At the DFT (r2SCAN) level, the 237Np Mössbauer spectrum of AcNpO4(OH)2 (P-1) shows an isomer shift against NpAl2 (Np) of -81 mm/s, a quadrupole coupling (Np) of -127.69 mm/s, a field gradient Vzz (Np) of -65.3 ×10²¹ V/m² and a field gradient's asymmetry (Np) of 0.73.
At the r2SCAN+rVV10 level, C14H26MgO20S2 (P-1, triclinic) shows an energy above hull of 102 meV/atom, a cohesive energy of 4.58 eV/atom and a density of 1.70 g/cm³.